First-principles data

## LiPO₃ [P2₁/c]
r2SCAN meta-GGA results
gap slope with pressure: 70.2 meV/GPa
theoretical gap slope with log volume: -2.37 eV
theoretical least direct gap slope with log volume: -2.37 eV
hydrostatic bulk modulus: 33.8 GPa
experiment: LiPO3 (amorphous): bulk modulus = 35.1 GPa (293 K)

## CaIr2Zn4 [I4/mmm]
r2SCAN meta-GGA results
mean Bader charge (Ca): 1.35 e
mean Bader charge (Ir): -0.98 e
mean Bader charge (Zn): 0.15 e

## I-42d CdSnP2(110) on I-42d CuBS2(110)
r2SCAN+rVV10 results
work of separation: 0.449 J/m²
shortest distance across: 2.18 Å
interface dipole: -0.0112 eV

## Ru2CoPt4Al [P4/mmm], on the lattice of Ru2CoPt4Cu
HSE06 hybrid DFT results
theoretical band gap: 0.00 eV